DFT results

GaPt₈Ca₃ in #160 was studied in r²SCAN, where its principal EFG component Vzz at the Ga site equals -5.41 ×10²¹ V/m², its Ga-site field-gradient asymmetry parameter equals 0.00, its modulus of the gallium nuclear quadrupole coupling e²Qq/h equals 22.4 MHz and its position of the highest-frequency peak in the gallium NQR spectrum equals 11.2 MHz.